First-principles data

Within PBEsol+DMFT, strontium copper oxide (SrCu3O4) in Cmmm (-1% strain applied along the [010] axis) is found to have a largest lasting magnetic moment of any d shell in the paramagnetic regime of 0.468 Bohr magnetons, a largest instantaneous d-shell moment m_inst of 0.910 Bohr magnetons and a quasiparticle mass enhancement 1/Z of 3.445.
cesium rubidium rhodium oxide (CsRb2RhO4) in I-4m2 (-1% strain applied along the [001] axis) was studied in PBEsol+DMFT, where its largest lasting magnetic moment of any d shell in the paramagnetic regime equals 0.671 Bohr magnetons, its largest instantaneous d-shell moment m_inst equals 1.516 Bohr magnetons and its quasiparticle mass enhancement 1/Z equals 1.421.
Within PBEsol+DMFT, intermetallic Ca4Ni4Ga in C2/m is found to have a largest lasting magnetic moment of any d shell in the paramagnetic regime of 0.066 Bohr magnetons, a largest instantaneous d-shell moment m_inst of 0.938 Bohr magnetons and a quasiparticle mass enhancement 1/Z of 1.222.
yttrium rhodium lead silicide (Y4Rh4PbSi3) in I4mm was studied in PBEsol+DMFT, where its largest lasting magnetic moment of any d shell in the paramagnetic regime equals 0.059 Bohr magnetons, its largest instantaneous d-shell moment m_inst equals 1.196 Bohr magnetons and its quasiparticle mass enhancement 1/Z equals 1.032.
Within PBEsol+DMFT, niobium nickel arsenide (NbNiAs) in P-62m is found to have a largest lasting magnetic moment of any d shell in the paramagnetic regime of 0.149 Bohr magnetons, a largest instantaneous d-shell moment m_inst of 1.740 Bohr magnetons and a quasiparticle mass enhancement 1/Z of 1.191.
strontium nickel copper antimonide (Sr2Ni4CuSb3) in P-4m2 was studied in PBEsol+DMFT, where its largest lasting magnetic moment of any d shell in the paramagnetic regime equals 0.126 Bohr magnetons, its largest instantaneous d-shell moment m_inst equals 0.964 Bohr magnetons and its quasiparticle mass enhancement 1/Z equals 1.372.
Within PBEsol+DMFT, intermetallic RhIn2 in I4/mcm is found to have a largest lasting magnetic moment of any d shell in the paramagnetic regime of 0.039 Bohr magnetons, a largest instantaneous d-shell moment m_inst of 1.140 Bohr magnetons and a quasiparticle mass enhancement 1/Z of 1.055.
Within PBEsol+DMFT, Nb2CS2 in R-3m (-0.8% strain applied along the [11-20] axis) is found to have a largest lasting magnetic moment of any d shell in the paramagnetic regime of 0.026 Bohr magnetons, a largest instantaneous d-shell moment m_inst of 1.660 Bohr magnetons and a quasiparticle mass enhancement 1/Z of 1.045.
Hf4IrCo3 in R-3m was studied in PBEsol+DMFT, where its largest lasting magnetic moment of any d shell in the paramagnetic regime equals 0.731 Bohr magnetons and its largest instantaneous d-shell moment m_inst equals 1.546 Bohr magnetons.
Within PBEsol+DMFT, lutetium titanium oxide (Lu3TiO) in Pm-3m is found to have a largest lasting magnetic moment of any d shell in the paramagnetic regime of 0.771 Bohr magnetons, a largest instantaneous d-shell moment m_inst of 1.782 Bohr magnetons and a quasiparticle mass enhancement 1/Z of 1.357.
The point defect C(N) in cobalt gallium nitride (Co3GaN) in R-3m (on 1 of 7 sublattice sites) was studied in PBEsol+DMFT, where its largest lasting magnetic moment of any d shell in the paramagnetic regime equals 0.480 Bohr magnetons and its largest instantaneous d-shell moment m_inst equals 1.490 Bohr magnetons.
Within PBEsol+DMFT, the (001) surface plane of cobalt selenide (CoSe2) in Fd-3m (4.8-Å-thick slab) is found to have a largest lasting magnetic moment of any d shell in the paramagnetic regime of 0.195 Bohr magnetons, a largest instantaneous d-shell moment m_inst of 1.469 Bohr magnetons and a quasiparticle mass enhancement 1/Z of 1.237.
FePdCu2 in P4mm (+2% uniaxial strain along [100]) was studied in PBEsol+DMFT, where its largest lasting magnetic moment of any d shell in the paramagnetic regime equals 2.639 Bohr magnetons and its largest instantaneous d-shell moment m_inst equals 2.806 Bohr magnetons.
iron germanide (Fe13Ge3) in Pm-3m was studied in PBEsol+DMFT, where its largest lasting magnetic moment of any d shell in the paramagnetic regime equals 2.312 Bohr magnetons and its largest instantaneous d-shell moment m_inst equals 2.574 Bohr magnetons.
intermetallic FePd2Pt in Fmmm was studied in PBEsol+DMFT, where its largest lasting magnetic moment of any d shell in the paramagnetic regime equals 2.946 Bohr magnetons and its largest instantaneous d-shell moment m_inst equals 3.071 Bohr magnetons.
The point defect Re(Ti) in L12 TiRh3 (doped with 25% rhenium) was studied in PBEsol+DMFT, where its largest lasting magnetic moment of any d shell in the paramagnetic regime equals 0.057 Bohr magnetons and its largest instantaneous d-shell moment m_inst equals 1.553 Bohr magnetons.
Within PBEsol+DMFT, intermetallic AgCo4 in I4/m is found to have a largest lasting magnetic moment of any d shell in the paramagnetic regime of 1.002 Bohr magnetons, a largest instantaneous d-shell moment m_inst of 1.666 Bohr magnetons and a quasiparticle mass enhancement 1/Z of 2.805.
Within PBEsol+DMFT, zirconium cobalt silicide (ZrCo3Si2) in P6/mmm is found to have a largest lasting magnetic moment of any d shell in the paramagnetic regime of 0.104 Bohr magnetons, a largest instantaneous d-shell moment m_inst of 1.379 Bohr magnetons and a quasiparticle mass enhancement 1/Z of 1.234.
Within PBEsol+DMFT, the point defect Cl(Te) (site 1 of 4) in Mo4S3SeTe4 in P3m1 (on 1 of 12 sublattice sites) is found to have a largest lasting magnetic moment of any d shell in the paramagnetic regime of 0.129 Bohr magnetons and a largest instantaneous d-shell moment m_inst of 1.789 Bohr magnetons.
manganese copper nitride (Mn3CuN) in P-4m2 was studied in PBEsol+DMFT, where its largest lasting magnetic moment of any d shell in the paramagnetic regime equals 2.439 Bohr magnetons and its largest instantaneous d-shell moment m_inst equals 2.955 Bohr magnetons.